Computed values

[r2SCAN] Ag2Sb3S6 (space group C2/m, no. 12): formation energy = -0.2 eV/atom